DFT results

## KNaCu2Se2 (P-3m1, No. 164)
PBEsol+D3(BJ) results
cell volume: 120.2 Å³
number of atoms in the cell: 6
volume per atom: 20.04 Å³

## Ni2Cu3Al3 (P-62m, No. 189)
EAM (force field) results
volume of the unit cell (Z = 1): 111.8 Å³

## NbCo2Pt (Fm-3m, No. 225)
r2SCAN results
volume of the conventional unit cell: 222.5 Å³
number of atoms in the cell: 16

## Cs2CrH5 (P4/mmm, No. 123)
r2SCAN results
cell volume V (Z = 1): 167.0 Å³